monoclinic C8H5NiS5 [P2_1], at 3 gigapascals by PBEsol+DMFT => Sommerfeld coefficient 14.31 mJ/(mol K²)
orthorhombic HfZrP2S2 [Imm2] by r2SCAN => energy above hull (E_hull) 0.0 meV atom⁻¹, cohesive energy of the solid 5.57 eV per atom, D(EF) 0.16 per eV per atom, band-structure Sommerfeld coefficient γ_band 2.22 mJ/(mol K²), crystal density 6.12 g/cm^3, E_form (SOC) -1.448 eV per atom
monoclinic Pd4Ag3Zn2 [C2/m] by r2SCAN => energy above hull (E_hull) 93 meV atom⁻¹, cohesive energy of the solid 3.36 eV per atom, D(EF) 0.30 per eV per atom, band-structure Sommerfeld coefficient γ_band 6.30 mJ/(mol K²), crystal density 10.6 g/cm^3
monoclinic RbAg3S2 [C2/m] by r2SCAN => heat capacity at 50 K and constant volume 79.2 J/(mol K), heat capacity at 100 K and constant volume 115.8 J/(mol K), heat capacity at 200 K and constant volume 138.6 J/(mol K), heat capacity at 298 K and constant volume 144.0 J/(mol K), heat capacity at 600 K and constant volume 148.2 J/(mol K), heat capacity at 1000 K and constant volume 149.4 J/(mol K)
CaCdF4 [P4/mmm] by PET-OMAD-S (machine-learned potential) => coefficient of linear expansion at 300 K averaged over the three principal axes 18.55 ×10⁻⁶ K⁻¹, macroscopic Grüneisen parameter at 300 K 1.934, isobaric heat capacity Cp at T = 300 K 138.00 J/(mol K), S_298.15 155.70 J/(mol K)
orthorhombic Y4MgSn4 [Pnma] by r2SCAN => energy above hull (E_hull) 0.0 meV atom⁻¹, cohesive energy of the solid 4.27 eV per atom, D(EF) 0.50 per eV per atom, band-structure Sommerfeld coefficient γ_band 10.71 mJ/(mol K²), crystal density 5.87 g/cm^3, E_form (SOC) -0.799 eV per atom
tetragonal potassium tetrachloropalladate (K2PdCl4) [P4/mmm] by PBEsol => S_298.15 273.14 J/(mol K)
quartz-type BAsO4 [P3121] by r2SCAN => heat capacity at 50 K and constant volume 9.6 J/(mol K), heat capacity at 100 K and constant volume 30.6 J/(mol K), heat capacity at 200 K and constant volume 64.2 J/(mol K), heat capacity at 298 K and constant volume 88.2 J/(mol K), heat capacity at 600 K and constant volume 126.0 J/(mol K), heat capacity at 1000 K and constant volume 139.8 J/(mol K)
Sc3ZnO [Cmcm] by r2SCAN => energy above hull (E_hull) 31 meV atom⁻¹, cohesive energy of the solid 4.77 eV per atom, D(EF) 0.44 per eV per atom, band-structure Sommerfeld coefficient γ_band 5.15 mJ/(mol K²), crystal density 4.32 g/cm^3
tetragonal Ca4AuSn3 [P4/mmm] by r2SCAN => energy above hull (E_hull) 51 meV atom⁻¹, cohesive energy of the solid 3.42 eV per atom, D(EF) 0.38 per eV per atom, band-structure Sommerfeld coefficient γ_band 7.12 mJ/(mol K²), crystal density 5.52 g/cm^3, E_form (SOC) -0.728 eV per atom
W3MoCu2Co10 [P4/mmm] by PBEsol+DMFT => Sommerfeld coefficient 55.47 mJ/(mol K²)
orthorhombic La2NiN [Cmcm] by a learned potential, harmonic, on a structure that the potential relaxed and DFT didn't => upper-to-lower edge frequency ratio of the lowest phonon band gap (machine-learning potential, 1 if no gap) 1.07, zero-point energy from a machine-learned potential 29.9 meV atom⁻¹, vibrational entropy at 298 K by a learned potential 141.6 J/(mol K)